Calculated properties

When NaPSe3 (No. 2) is calculated with PBEsol, the volume of the conventional unit cell is 251.7 Å³ and the number of formula units Z is 2. When Ti2Sr2Sb2OF2 (No. 139) is calculated with r2SCAN+rVV10, the unit cell volume (18 atoms) is 348.9 Å³. When 6H-SiC (P63mc) is calculated with RPBE, the cell volume (Z = 6) is 127.5 Å³. We ran BLYP on CuBaB2O5 (No. 5) and found that its volume of the conventional unit cell (Z = 2) is 256.1 Å³. When Mg2Hg4SSe5 (P3m1) is calculated with WC, the unit cell volume (12 atoms) is 330.2 Å³. When HfTiPb2O6 (No. 99) is calculated with PBEsol, the volume of the conventional unit cell is 131.8 Å³, the number of atoms in the cell is 10 and the volume per atom is 13.18 Å³. We ran SevenNet-0 (machine-learned potential) on Al3Ga5N3As5 (No. 156) and found that its unit cell volume is 300.1 Å³ and its number of formula units Z is 1. When Sc5GeSe3S2 (No. 8) is calculated with r2SCAN, the volume of the conventional unit cell (Z = 2) is 466.2 Å³. We ran HSE06 on CaAs2O6 (P-31m) and found that its unit-cell volume (Z = 1) is 103.2 Å³. When NbPbSe2 (No. 187) is calculated with r2SCAN, the unit cell volume is 98.56 Å³ and the number of atoms in the cell is 4. We ran optB88-vdW on Bi2Sb2S3Te3 (C2/m) and found that its volume of the conventional unit cell (20 atoms) is 626.6 Å³ and its volume per atom is 31.33 Å³. We ran rev-vdW-DF2 on Ge2TeSe6 (No. 12) and found that its volume of the conventional unit cell is 439.4 Å³ and its number of formula units Z is 2. We ran r2SCAN on LuRb3Ge3O9 (No. 5) and found that its cell volume (32 atoms) is 577.0 Å³. We ran PET-MAD-S 1.6 (machine-learned potential) on lanarkite-type MoPb2O5 and found that its cell volume is 559.7 Å³ and its number of formula units Z is 4. We ran PBEsol on PtCoGe2Si2 (No. 166) and found that its cell volume (hexagonal axes) is 272.6 Å³ and its number of formula units Z is 3. When ZrO2 (P42/nmc) is calculated with PBEsol (remark: doubtful), the cell volume V (Z = 2) is 66.06 Å³. We ran PBEsol on Mg4Zr4ZnCd (Cmmm) and found that its volume of the conventional unit cell is 414.0 Å³ and its number of atoms in the cell is 20. We ran MS-B86bl on Hf3BC3 (No. 123) and found that its unit cell volume (7 atoms) is 82.83 Å³ and its volume per atom is 11.83 Å³. We ran HSE06 on Zn2CuTa (No. 123) and found that its volume of the conventional unit cell (Z = 1) is 58.13 Å³ and its volume per atom is 14.53 Å³. When Al2In2P3As (No. 160) is calculated with GFN1-xTB (tight binding), the volume of the unit cell (hexagonal axes) is 576.7 Å³ and the number of formula units Z is 3. We ran PET-OMAD-S (machine-learned potential) on Pd2Cu3AuPt2 (No. 69) and found that its unit-cell volume (32 atoms) is 443.7 Å³ and its volume per atom is 13.86 Å³. When orthorhombic ZnSiN2 (Pna21) is calculated with PET-MAD-S 1.6 (machine-learned potential), the volume of the unit cell is 164.5 Å³, the number of atoms in the cell is 16 and the volume per atom is 10.28 Å³. We ran PBE on TiScLa2O6 (No. 87) and found that its conventional cell volume (20 atoms) is 258.0 Å³. We ran r2SCAN+U on Cr5O9 (No. 2) and found that its unit cell volume (28 atoms) is 270.8 Å³.